Q: What does PBEsol give for In2Sc3BN6 [Pm]?
A: The volume of the unit cell (Z = 1) is 138.1 Å³.

Q: What does PET-OMat-S (machine-learned potential) give for cubic V6IrGa [Pm-3]?
A: The volume of the unit cell (Z = 1) is 109.4 Å³.

Task: estimate the r2SCAN result for WGeO4 [Pnna].
Answer: volume of the unit cell 315.7 Å³ and number of formula units Z 4

Task: estimate the MACE-MPA-0 (machine-learned potential) result for orthorhombic LaLu5IrTe2 [Amm2].
Answer: volume of the unit cell (Z = 2) 479.1 Å³

Task: estimate the PBE result for B2 NbRu [Pm-3m].
Answer: volume of the unit cell 31.88 Å³, number of atoms in the cell 2 and volume per atom 15.94 Å³

Task: estimate the r2SCAN result for cubic LiMgHgP [F-43m].
Answer: volume of the unit cell 289.1 Å³ and number of formula units Z 4

Task: estimate the r2SCAN result for trigonal Cs2Se6O12(SeO4) [P3].
Answer: volume of the unit cell (Z = 1) 558.8 Å³

Q: What does PBEsol give for orthorhombic BaSrZn4AlSn3 [I2_12_12_1]?
A: The volume of the unit cell is 926.8 Å³ and the number of formula units Z is 4.